Formula, Space group, Functional, Result
MgCdSeS, R3m, r2SCAN+rVV10, "single-axis rms displacement u_rms (Mg, 0 K) 0.061 angstrom; single-axis rms displacement u_rms (Cd, 0 K) 0.047 angstrom; single-axis rms displacement u_rms (Se, 0 K) 0.046 angstrom; single-axis rms displacement u_rms (S, 0 K) 0.055 angstrom"
ZnGaAlTe4, I-4, r2SCAN+rVV10, "single-axis rms displacement u_rms (Zn, 0 K) 0.050 angstrom; single-axis rms displacement u_rms (Ga, 0 K) 0.046 angstrom; single-axis rms displacement u_rms (Al, 0 K) 0.054 angstrom; single-axis rms displacement u_rms (Te, 0 K) 0.041 angstrom"
NiCoCrO4, P4122, r2SCAN+U, "single-axis rms displacement u_rms (Ni, 0 K) 0.038 angstrom; single-axis rms displacement u_rms (Co, 0 K) 0.039 angstrom; single-axis rms displacement u_rms (Cr, 0 K) 0.036 angstrom; single-axis rms displacement u_rms (O, 0 K) 0.052 angstrom"
hexagonal Ir3O12Sr5, #189, DFT-r2SCAN, "single-axis rms displacement u_rms (Sr, 0 K) 0.038 angstrom; single-axis rms displacement u_rms (Ir, 0 K) 0.026 angstrom; single-axis rms displacement u_rms (O, 0 K) 0.054 angstrom"
Ba2HBr2F, P-4m2, r2SCAN+rVV10, "single-axis rms displacement u_rms (Ba, 0 K) 0.039 angstrom; single-axis rms displacement u_rms (H, 0 K) 0.145 angstrom; single-axis rms displacement u_rms (Br, 0 K) 0.050 angstrom; single-axis rms displacement u_rms (F, 0 K) 0.066 angstrom"
half-Heusler MnPtSb, -, DFT-r2SCAN, "single-axis rms displacement u_rms (Mn, 0 K) 0.045 angstrom; single-axis rms displacement u_rms (Pt, 0 K) 0.032 angstrom; single-axis rms displacement u_rms (Sb, 0 K) 0.034 angstrom"
orthorhombic As2K2Ni, #63, r2SCAN+rVV10, "single-axis rms displacement u_rms (K, 0 K) 0.066 angstrom; single-axis rms displacement u_rms (Ni, 0 K) 0.051 angstrom; single-axis rms displacement u_rms (As, 0 K) 0.048 angstrom"
LaBiSe3, P21/m, r2SCAN+rVV10, "single-axis rms displacement u_rms (La, 0 K) 0.038 angstrom; single-axis rms displacement u_rms (Bi, 0 K) 0.037 angstrom; single-axis rms displacement u_rms (Se, 0 K) 0.045 angstrom"
cubic Ba2HfO6Sn, #225, DFT-r2SCAN, "single-axis rms displacement u_rms (Ba, 0 K) 0.035 angstrom; single-axis rms displacement u_rms (Hf, 0 K) 0.026 angstrom; single-axis rms displacement u_rms (Sn, 0 K) 0.028 angstrom; single-axis rms displacement u_rms (O, 0 K) 0.059 angstrom"
MnCrO3, P-1, r2SCAN+U, "single-axis rms displacement u_rms (Mn, 0 K) 0.037 angstrom; single-axis rms displacement u_rms (Cr, 0 K) 0.036 angstrom; single-axis rms displacement u_rms (O, 0 K) 0.051 angstrom"
tetragonal CrMoO6Sn, #102, r2SCAN+U, "single-axis rms displacement u_rms (Cr, 0 K) 0.035 angstrom; single-axis rms displacement u_rms (Sn, 0 K) 0.029 angstrom; single-axis rms displacement u_rms (Mo, 0 K) 0.030 angstrom; single-axis rms displacement u_rms (O, 0 K) 0.052 angstrom"
monoclinic F5Fe3O, #12, r2SCAN+U, "single-axis rms displacement u_rms (Fe, 0 K) 0.042 angstrom; single-axis rms displacement u_rms (O, 0 K) 0.058 angstrom; single-axis rms displacement u_rms (F, 0 K) 0.063 angstrom"
orthorhombic As4Sr3, #43, r2SCAN+rVV10, "single-axis rms displacement u_rms (Sr, 0 K) 0.044 angstrom; single-axis rms displacement u_rms (As, 0 K) 0.045 angstrom"
triclinic CuFO3Sb, #2, DFT-r2SCAN, "single-axis rms displacement u_rms (Cu, 0 K) 0.042 angstrom; single-axis rms displacement u_rms (Sb, 0 K) 0.031 angstrom; single-axis rms displacement u_rms (O, 0 K) 0.057 angstrom; single-axis rms displacement u_rms (F, 0 K) 0.061 angstrom"
Re3As7, Im-3m, DFT-r2SCAN, "single-axis rms displacement u_rms (Re, 0 K) 0.027 angstrom; single-axis rms displacement u_rms (As, 0 K) 0.036 angstrom"
trigonal C6H15BrN3NaO3, #159, r2SCAN+rVV10, "single-axis rms displacement u_rms (Na, 0 K) 0.068 angstrom; single-axis rms displacement u_rms (C, 0 K) 0.059 angstrom; single-axis rms displacement u_rms (O, 0 K) 0.068 angstrom; single-axis rms displacement u_rms (N, 0 K) 0.071 angstrom; single-axis rms displacement u_rms (H, 0 K) 0.138 angstrom; single-axis rms displacement u_rms (Br, 0 K) 0.054 angstrom"
AlCrV2O6, R3, r2SCAN+U, "single-axis rms displacement u_rms (Al, 0 K) 0.043 angstrom; single-axis rms displacement u_rms (Cr, 0 K) 0.036 angstrom; single-axis rms displacement u_rms (V, 0 K) 0.037 angstrom; single-axis rms displacement u_rms (O, 0 K) 0.051 angstrom"
tetragonal Mo2NdO8Tl, #126, DFT-r2SCAN, "single-axis rms displacement u_rms (Tl, 0 K) 0.048 angstrom; single-axis rms displacement u_rms (Nd, 0 K) 0.033 angstrom; single-axis rms displacement u_rms (Mo, 0 K) 0.036 angstrom; single-axis rms displacement u_rms (O, 0 K) 0.064 angstrom"
wurtz-stannite CdCu2S4Sn, -, DFT-r2SCAN, "single-axis rms displacement u_rms (Cu, 0 K) 0.055 angstrom; single-axis rms displacement u_rms (Cd, 0 K) 0.046 angstrom; single-axis rms displacement u_rms (Sn, 0 K) 0.039 angstrom; single-axis rms displacement u_rms (S, 0 K) 0.052 angstrom"
Ho2SiO4Se, Pbcm, DFT-r2SCAN, "single-axis rms displacement u_rms (Ho, 0 K) 0.032 angstrom; single-axis rms displacement u_rms (Si, 0 K) 0.039 angstrom; single-axis rms displacement u_rms (O, 0 K) 0.053 angstrom; single-axis rms displacement u_rms (Se, 0 K) 0.042 angstrom"
tetragonal Ga2Se2Te, #109, r2SCAN+rVV10, "single-axis rms displacement u_rms (Ga, 0 K) 0.046 angstrom; single-axis rms displacement u_rms (Te, 0 K) 0.047 angstrom; single-axis rms displacement u_rms (Se, 0 K) 0.044 angstrom"
scheelite-type IKO4, -, DFT-r2SCAN, "single-axis rms displacement u_rms (K, 0 K) 0.062 angstrom; single-axis rms displacement u_rms (I, 0 K) 0.040 angstrom; single-axis rms displacement u_rms (O, 0 K) 0.071 angstrom"
monoclinic Ag2Ba2NpS5, #12, r2SCAN+rVV10, "single-axis rms displacement u_rms (Ag, 0 K) 0.048 angstrom; single-axis rms displacement u_rms (Ba, 0 K) 0.040 angstrom; single-axis rms displacement u_rms (Np, 0 K) 0.031 angstrom; single-axis rms displacement u_rms (S, 0 K) 0.053 angstrom"
trigonal C5V6, #151, DFT-r2SCAN, "single-axis rms displacement u_rms (V, 0 K) 0.035 angstrom; single-axis rms displacement u_rms (C, 0 K) 0.049 angstrom"
monoclinic O3Sc2, -, DFT-r2SCAN, "single-axis rms displacement u_rms (Sc, 0 K) 0.041 angstrom; single-axis rms displacement u_rms (O, 0 K) 0.054 angstrom"
wurtz-kesterite Ag2S4SiZn, -, DFT-r2SCAN, "single-axis rms displacement u_rms (Ag, 0 K) 0.054 angstrom; single-axis rms displacement u_rms (Zn, 0 K) 0.050 angstrom; single-axis rms displacement u_rms (Si, 0 K) 0.048 angstrom; single-axis rms displacement u_rms (S, 0 K) 0.053 angstrom"
monoclinic Ga2O9V4, #15, r2SCAN+U, "single-axis rms displacement u_rms (Ga, 0 K) 0.036 angstrom; single-axis rms displacement u_rms (V, 0 K) 0.037 angstrom; single-axis rms displacement u_rms (O, 0 K) 0.052 angstrom"
Ca2GaAlO5, Ima2, DFT-r2SCAN, "single-axis rms displacement u_rms (Ca, 0 K) 0.046 angstrom; single-axis rms displacement u_rms (Ga, 0 K) 0.037 angstrom; single-axis rms displacement u_rms (Al, 0 K) 0.046 angstrom; single-axis rms displacement u_rms (O, 0 K) 0.055 angstrom"
orthorhombic AsPSr2Zn, #36, r2SCAN+rVV10, "single-axis rms displacement u_rms (Sr, 0 K) 0.044 angstrom; single-axis rms displacement u_rms (Zn, 0 K) 0.052 angstrom; single-axis rms displacement u_rms (As, 0 K) 0.043 angstrom; single-axis rms displacement u_rms (P, 0 K) 0.053 angstrom"
monoclinic GeP, -, r2SCAN+rVV10, "single-axis rms displacement u_rms (Ge, 0 K) 0.042 angstrom; single-axis rms displacement u_rms (P, 0 K) 0.051 angstrom"
ZnInGaO4, Cmcm, DFT-r2SCAN, "single-axis rms displacement u_rms (Zn, 0 K) 0.043 angstrom; single-axis rms displacement u_rms (In, 0 K) 0.033 angstrom; single-axis rms displacement u_rms (Ga, 0 K) 0.037 angstrom; single-axis rms displacement u_rms (O, 0 K) 0.055 angstrom"
zinc-blende InSb, F-43m, r2SCAN+rVV10, "single-axis rms displacement u_rms (In, 0 K) 0.044 angstrom; single-axis rms displacement u_rms (Sb, 0 K) 0.041 angstrom"